DFT results

compound  symmetry  method  unit cell volume (Z = 8) [Å³]
Na₂HfTe₃  C2/c, monoclinic  r2SCAN+rVV10  1402